Calculated properties

CuInSn in F-43m, #216 / r2SCAN+D3(BJ)-ATM / unit-cell volume (Z = 4): 252.6 Å³
GeW2S6 in C2, #5 / r2SCAN+rVV10 / unit-cell volume: 2183 Å³ / number of formula units Z: 12
ScMn2Ga4 in I4/mmm, #139 / r²SCAN / unit-cell volume (14 atoms): 218.8 Å³
TiNi7Sb2As2 in I4/mmm, #139 / r²SCAN / unit-cell volume: 366.5 Å³ / number of formula units Z: 2 / volume per atom: 15.27 Å³
Hf3TiN4 in Pm-3m / SevenNet-l3i5 (machine-learned potential) / unit-cell volume (8 atoms): 89.98 Å³
NiInSb in F-43m / r2SCAN+rVV10 / unit-cell volume (Z = 4): 237.4 Å³
YZrPt6 in P4/mmm, #123 / MACE-MPA-0 (machine-learned potential) / unit-cell volume: 137.4 Å³ / number of formula units Z: 1
CaMg3GeN4 in Cm / r²SCAN / unit-cell volume: 229.9 Å³ / number of formula units Z: 2 / volume per atom: 12.77 Å³
Ge4Se3S in Pm / r2SCAN+rVV10 / unit-cell volume: 184.2 Å³ / number of atoms in the cell: 8 / volume per atom: 23.02 Å³
orthorhombic NaBF4 / LDA / unit-cell volume: 258.4 Å³ / number of formula units Z: 4
Zr5Si3Bi in P63/mcm, #193 / r²SCAN / unit-cell volume: 359.1 Å³ / number of atoms in the cell: 18
Zr6FeSe2 in P-62m, #189 / r²SCAN / unit-cell volume (Z = 1): 174.1 Å³